La3Mg7Zn4 (space group C2/m); r2SCAN (remark: metallic, and in good metals electrons carry most of the heat); bulk over shear modulus 2.20; longitudinal sound speed 4.20 km/s; transverse sound speed 2.23 km/s; mean sound speed 2.50 km/s; Debye temperature 259 K; minimum lattice thermal conductivity 0.58 W/(m K)
NiPdO₃(011̄2) slab (space group R3̄), 2 O termination above Ni, from the bulk band edges; HSE06; surface electron affinity 4.4 eV
MgTiNi2 (space group P4/mmm); r2SCAN; quadrupole coupling size (Ti) 7.91 MHz; highest NQR line (Ti) 1.70 MHz; field gradient Vzz (Ni) -3.15 ×10²¹ V/m²; field gradient's asymmetry (Ni) 0.00; quadrupole coupling size (Ni) 12.4 MHz; highest NQR line (Ni) 6.18 MHz
La₄SnS₃ (space group I4/mmm); HSE06; calculated band gap with spin-orbit coupling 0.00 eV
Hf₅AgSn₃ (space group P6₃/mcm); r2SCAN; shear modulus 60.6 GPa; Young's modulus 156 GPa; Poisson ratio 0.29; density 11.9 g/cm³; hydrostatic bulk modulus 124 GPa; universal anisotropy index 0.25
Ca₆Ir₇Al₁₆ (space group Fm3̄m); r2SCAN; volume 17 Å³/atom
hexagonal Pr(OH)₃; r2SCAN (remark: 4f levels left out); energy above hull 0.0 meV/atom; density 4.63 g/cm³; vs measured: density = 4730 kg/m³ (hexagonal)
Nb₃Ga₂C (space group P4₁32); r2SCAN; quadrupole coupling size (Ga) 22.0 MHz; highest NQR line (Ga) 11.0 MHz; field gradient Vzz (C) -0.90 ×10²¹ V/m²; field gradient's asymmetry (C) 0.00
AcInPuO₆ (space group P3̄1c); r2SCAN+U; energy above hull 108 meV/atom; density 7.82 g/cm³
Ba₄Si₃Br₂(100) slab (space group P2₁/c), Br termination above Br, from the bulk band edges; HSE06; surface ionization energy 4.0 eV
Cs₂MgBr₄ (space group Pnma); r2SCAN+rVV10; volume 38 Å³/atom
Sr₄Sn₄O₁₁ (space group Pm); r2SCAN; formation energy -2.4 eV/atom
thiospinel NiRh₂S₄, neutral Rh vacancy defect, under rhodium-rich conditions; r2SCAN; unrelaxed formation energy 3.10 eV
Rh₃Pd (space group P4/mmm); r2SCAN; electrons per atom (filled shells, Rh 4d) 8.1; band centre from the Fermi level (filled shells, Rh 4d) -2.99 eV; electrons per atom (filled shells, Pd 4d) 9.2; band centre from the Fermi level (filled shells, Pd 4d) -3.15 eV
Ti3Mo4 (space group I4/mmm), at 10 GPa; r2SCAN; lattice constant a 3.096 Å; lattice constant c 22.18 Å; density 8.238 g/cm³; mean distance to the nearest neighbour 2.667 Å; shortest distance from Mo to its first shell of neighbours 2.647 Å; longest distance from Mo to its first shell of neighbours 3.238 Å
Mo₂Ni₃Ge (space group R3̄m); r2SCAN; largest atomic moment 0.38 μB; magnetisation 0.19 T; size of the spin polarisation at Fermi level 7 %; lead of parallel spins over the best other order 5.1 meV per magnetic atom